Computed values

## iron tin germanide (Fe48Sn15Ge) [Fmm2]
r²SCAN results
unit-cell volume: 3594 Å³
number of formula units Z: 4

## copper chromium telluride (CuCr2Te4) [Fd-3m]
r²SCAN results
volume of the unit cell: 1406 Å³
number of atoms in the cell: 56

## hafnium zirconium carbide (HfZr2C) [I4/mmm]
r²SCAN results
volume of the conventional unit cell (Z = 2): 146.2 Å³

## ordered Hf0.5Zr0.5O2 [Pban]
PET-OMAD-S (machine-learned potential) results
volume of the conventional unit cell (12 atoms): 131.7 Å³
volume per atom: 10.98 Å³

## intermetallic ScZrCo [Fmmm]
r²SCAN results
unit cell volume: 450.2 Å³
number of atoms in the cell: 24

## defect chalcopyrite HgGa2S4 [I-4]
r²SCAN results
conventional cell volume: 320.2 Å³
number of formula units Z: 2
volume per atom: 22.87 Å³

## intermetallic HfAl2Mn3 [P4/mmm]
r²SCAN results
conventional cell volume (6 atoms): 92.40 Å³
volume per atom: 15.40 Å³

## lutetium tantalum oxide (Lu3TaO7) [C2221]
r²SCAN results
cell volume: 561.0 Å³
number of atoms in the cell: 44
volume per atom: 12.75 Å³

## thallium aluminum fluoride (TlAlF4) [P4/mmm]
BEEF-vdW results
cell volume V: 91.31 Å³
number of atoms in the cell: 6

## C24H32Br6N4Pb [P-1]
r²SCAN+rVV10 results
volume of the conventional unit cell: 719.6 Å³
number of atoms in the cell: 67
volume per atom: 10.74 Å³

## intermetallic InAl [R-3m]
PBE results
cell volume V (hexagonal axes): 134.3 Å³
number of formula units Z: 3

## intermetallic Ir3Pd [Pm-3m]
LDA results
unit cell volume: 55.54 Å³
number of formula units Z: 1
volume per atom: 13.88 Å³

## intermetallic SrCa3Pt6Zn2 [R3m]
PET-MAD-S 1.6 (machine-learned potential) results
cell volume (hexagonal axes, 36 atoms): 680.0 Å³

## rutile SnO2
MACE-MPA-0+D3(BJ) (machine-learned potential) results
unit cell volume: 73.98 Å³
number of formula units Z: 2
volume per atom: 12.33 Å³

## Cd5SSe2Te2 [R3m]
r²SCAN results
unit cell volume (hexagonal axes): 732.0 Å³
number of formula units Z: 3
volume per atom: 24.40 Å³

## Mg2CdZnSe3S [Cm]
r²SCAN results
unit-cell volume: 401.9 Å³
number of formula units Z: 2

## intermetallic WIrRhAl [I4/mmm]
PET-MAD-S 1.6 (machine-learned potential) results
unit cell volume (Z = 4): 225.9 Å³
volume per atom: 14.12 Å³

## chromium titanium telluride (CrTi3Te8) [R-3m]
r²SCAN+rVV10 results
unit cell volume (hexagonal axes, 36 atoms): 1005 Å³

## niobium tin sulfide (NbSn2S6) [C2/m]
rVV10 results
volume of the unit cell (18 atoms): 412.4 Å³
volume per atom: 22.91 Å³

## lithium nickel manganese fluoride (LiNiMn2F7) [P-1]
r²SCAN+U results
volume of the conventional unit cell: 255.9 Å³
number of formula units Z: 2

## RuZn2Pd [Cmmm]
HSE06 results
cell volume V: 110.0 Å³
number of formula units Z: 2

## intermetallic Y6AlBi2 [P-62m]
r²SCAN+rVV10 results
cell volume (9 atoms): 261.4 Å³

## SiGe [P-3m1]
PBEsol results
unit cell volume: 85.13 Å³
number of formula units Z: 2

## Pb2Cu(BO3)2 [P21/c]
r²SCAN results
unit cell volume: 279.0 Å³
number of formula units Z: 2